Simulation summary

Compound, Space group, Functional, Result
Ta5Ni4P4 (tantalum nickel phosphide), "I4/m, no. 87", r2SCAN, 16 component of the elastic stiffness tensor in Voigt notation 0.2 GPa
NiGeSe, "P21/c, no. 14", r2SCAN, 46 component of the elastic stiffness tensor in Voigt notation -16.4 GPa
Pt6B (platinum boride), "C2/c, no. 15", r2SCAN, 46 component of the elastic stiffness tensor in Voigt notation 4.3 GPa
AuPS2, Cm, r²SCAN+rVV10, 46 component of the elastic stiffness tensor in Voigt notation -13.7 GPa
RhIr2Si2 (rhodium iridium silicide), "P-3m1, no. 164", r2SCAN, 11 component of the elastic stiffness tensor in Voigt notation 417 GPa; 12 component of the elastic stiffness tensor in Voigt notation 183 GPa; 13 component of the elastic stiffness tensor in Voigt notation 189 GPa; 33 component of the elastic stiffness tensor in Voigt notation 314 GPa; 44 component of the elastic stiffness tensor in Voigt notation 136 GPa; 14 component of the elastic stiffness tensor in Voigt notation -36.8 GPa
SmCrO4 (samarium chromium oxide), "I4122, no. 98", r²SCAN+U, 11 component of the elastic stiffness tensor in Voigt notation 228 GPa; 12 component of the elastic stiffness tensor in Voigt notation 50.9 GPa; 13 component of the elastic stiffness tensor in Voigt notation 87.0 GPa; 33 component of the elastic stiffness tensor in Voigt notation 316 GPa; 44 component of the elastic stiffness tensor in Voigt notation 45.2 GPa; 66 component of the elastic stiffness tensor in Voigt notation 11.9 GPa
RuCu4Zn5, Pmmm, r2SCAN, 11 component of the elastic stiffness tensor in Voigt notation 190 GPa; 12 component of the elastic stiffness tensor in Voigt notation 145 GPa; 13 component of the elastic stiffness tensor in Voigt notation 107 GPa; 22 component of the elastic stiffness tensor in Voigt notation 148 GPa; 23 component of the elastic stiffness tensor in Voigt notation 138 GPa; 33 component of the elastic stiffness tensor in Voigt notation 190 GPa
BaNiC2 (barium nickel carbide), "Amm2, no. 38", r2SCAN, 11 component of the elastic stiffness tensor in Voigt notation 157 GPa; 12 component of the elastic stiffness tensor in Voigt notation 44.8 GPa; 13 component of the elastic stiffness tensor in Voigt notation 53.5 GPa; 22 component of the elastic stiffness tensor in Voigt notation 214 GPa; 23 component of the elastic stiffness tensor in Voigt notation 60.9 GPa; 33 component of the elastic stiffness tensor in Voigt notation 174 GPa
Na3LaY2Te6, C2/m, r²SCAN+rVV10, 11 component of the elastic stiffness tensor in Voigt notation 69.0 GPa; 12 component of the elastic stiffness tensor in Voigt notation 19.4 GPa; 13 component of the elastic stiffness tensor in Voigt notation 19.6 GPa; 22 component of the elastic stiffness tensor in Voigt notation 69.2 GPa; 23 component of the elastic stiffness tensor in Voigt notation 19.7 GPa; 33 component of the elastic stiffness tensor in Voigt notation 45.4 GPa
C23H29O4P, "P1, no. 1", r²SCAN+rVV10, 44 component of the elastic stiffness tensor in Voigt notation 3.7 GPa; 55 component of the elastic stiffness tensor in Voigt notation 5.8 GPa; 66 component of the elastic stiffness tensor in Voigt notation 3.2 GPa; 14 component of the elastic stiffness tensor in Voigt notation -1.1 GPa; 15 component of the elastic stiffness tensor in Voigt notation 0.5 GPa; 16 component of the elastic stiffness tensor in Voigt notation 0.9 GPa
Na5Pr4Ge4O16F, "I-4, no. 82", r2SCAN, 16 component of the elastic stiffness tensor in Voigt notation 0.8 GPa
Cs2V4O9, P42/m, r²SCAN+U, 11 component of the elastic stiffness tensor in Voigt notation 89.4 GPa; 12 component of the elastic stiffness tensor in Voigt notation 36.3 GPa; 13 component of the elastic stiffness tensor in Voigt notation 21.1 GPa; 33 component of the elastic stiffness tensor in Voigt notation 60.3 GPa; 44 component of the elastic stiffness tensor in Voigt notation 11.5 GPa; 66 component of the elastic stiffness tensor in Voigt notation 32.5 GPa
intermetallic V4GaAl3, "C2/m, no. 12", r2SCAN, 11 component of the elastic stiffness tensor in Voigt notation 216 GPa; 12 component of the elastic stiffness tensor in Voigt notation 101 GPa; 13 component of the elastic stiffness tensor in Voigt notation 73.1 GPa; 22 component of the elastic stiffness tensor in Voigt notation 146 GPa; 23 component of the elastic stiffness tensor in Voigt notation 75.6 GPa; 33 component of the elastic stiffness tensor in Voigt notation 179 GPa
Sr3In2P4 (strontium indium phosphide), "C2/c, no. 15", r²SCAN+rVV10, 46 component of the elastic stiffness tensor in Voigt notation -6.7 GPa
TiNb3(PO4)6, "P1, no. 1", r²SCAN+U, 24 component of the elastic stiffness tensor in Voigt notation -12.6 GPa; 25 component of the elastic stiffness tensor in Voigt notation 0.8 GPa; 26 component of the elastic stiffness tensor in Voigt notation -0.2 GPa; 34 component of the elastic stiffness tensor in Voigt notation 0.6 GPa; 35 component of the elastic stiffness tensor in Voigt notation 1.9 GPa; 36 component of the elastic stiffness tensor in Voigt notation -0.5 GPa
defect stannite ZnIn2Se4, -, r²SCAN+rVV10 and r²SCAN, 11 component of the elastic stiffness tensor in Voigt notation 54.5 GPa; 12 component of the elastic stiffness tensor in Voigt notation 32.6 GPa; 13 component of the elastic stiffness tensor in Voigt notation 31.0 GPa; 33 component of the elastic stiffness tensor in Voigt notation 54.6 GPa; 44 component of the elastic stiffness tensor in Voigt notation 28.8 GPa; 66 component of the elastic stiffness tensor in Voigt notation 31.4 GPa
BaFe2(P2O7)2, P-1, r²SCAN+U, 11 component of the elastic stiffness tensor in Voigt notation 143 GPa; 12 component of the elastic stiffness tensor in Voigt notation 40.1 GPa; 13 component of the elastic stiffness tensor in Voigt notation 18.0 GPa; 22 component of the elastic stiffness tensor in Voigt notation 150 GPa; 23 component of the elastic stiffness tensor in Voigt notation 13.9 GPa; 33 component of the elastic stiffness tensor in Voigt notation 97.6 GPa
Zr5Al3N (zirconium aluminum nitride), "P63/mcm, no. 193", r2SCAN, 11 component of the elastic stiffness tensor in Voigt notation 233 GPa; 12 component of the elastic stiffness tensor in Voigt notation 74.5 GPa; 13 component of the elastic stiffness tensor in Voigt notation 74.5 GPa; 33 component of the elastic stiffness tensor in Voigt notation 177 GPa; 44 component of the elastic stiffness tensor in Voigt notation 83.4 GPa
Cu2AlSe2S, "Cc, no. 9", r2SCAN, 46 component of the elastic stiffness tensor in Voigt notation -7.7 GPa
TbRuGe (terbium ruthenium germanide), "Pnma, no. 62", r2SCAN, 44 component of the elastic stiffness tensor in Voigt notation 58.8 GPa; 55 component of the elastic stiffness tensor in Voigt notation 44.8 GPa; 66 component of the elastic stiffness tensor in Voigt notation 69.0 GPa
BiNbO4 (bismuth niobium oxide), "C2/c, no. 15", r2SCAN, 44 component of the elastic stiffness tensor in Voigt notation 121 GPa; 55 component of the elastic stiffness tensor in Voigt notation 46.3 GPa; 66 component of the elastic stiffness tensor in Voigt notation 52.7 GPa; 15 component of the elastic stiffness tensor in Voigt notation -13.3 GPa; 25 component of the elastic stiffness tensor in Voigt notation 3.0 GPa; 35 component of the elastic stiffness tensor in Voigt notation -28.8 GPa
Be2Si2AsP3, "C2, no. 5", r2SCAN, 44 component of the elastic stiffness tensor in Voigt notation 87.8 GPa; 55 component of the elastic stiffness tensor in Voigt notation 67.2 GPa; 66 component of the elastic stiffness tensor in Voigt notation 88.6 GPa; 15 component of the elastic stiffness tensor in Voigt notation -15.7 GPa; 25 component of the elastic stiffness tensor in Voigt notation 1.3 GPa; 35 component of the elastic stiffness tensor in Voigt notation 16.5 GPa
intermetallic Zr2Pd3Au, "P4mm, no. 99", r2SCAN, 11 component of the elastic stiffness tensor in Voigt notation 215 GPa; 12 component of the elastic stiffness tensor in Voigt notation 150 GPa; 13 component of the elastic stiffness tensor in Voigt notation 118 GPa; 33 component of the elastic stiffness tensor in Voigt notation 285 GPa; 44 component of the elastic stiffness tensor in Voigt notation 61.1 GPa; 66 component of the elastic stiffness tensor in Voigt notation 98.2 GPa
CaAgGe, Pnma, r2SCAN, 44 component of the elastic stiffness tensor in Voigt notation 48.3 GPa; 55 component of the elastic stiffness tensor in Voigt notation 31.5 GPa; 66 component of the elastic stiffness tensor in Voigt notation 28.7 GPa